## rhombohedral InGaNAs [R3m, no. 160]
r²SCAN results
conventional cell volume (hexagonal axes, Z = 6): 457.9 Å³

## rhombohedral Sc2InAlN4 [R-3m, no. 166]
PBEsol results
volume of the conventional unit cell (hexagonal axes): 260.0 Å³
number of formula units Z: 3
volume per atom: 10.83 Å³